{"compound": "TiNiB3", "space_group": "Cmcm", "method": "r2SCAN meta-GGA", "ρλ along the worst axis [×10⁻¹⁶ Ω m²]": 17.5, "charge-current spin polarization P_j [%]": 20}
{"compound": "orthorhombic InAg2F5", "space_group": "Cmcm, No. 63", "method": "r2SCAN meta-GGA", "remark": "has imaginary modes; without LO-TO splitting", "highest phonon wavenumber at q = 0 (without LO–TO splitting) [1/cm]": 521}